DFT results

| compound | symmetry | method | plasma energy of the free electrons [eV] |
|---|---|---|---|
| Ir₂NiSr₂ | #71 | r²SCAN, from the optical spectrum | 5.21 |